Calculated properties

r2SCAN run on Cu2TcO4Cl3 [P21], element: Li finished: average binding energy of interstitial Li = 3.51 eV per atom, average Li intercalation voltage = 3.51 V, volume expansion upon Li insertion = 15.3 %, ΔE vs. competing phases (Li-filled host) = 41 meV per atom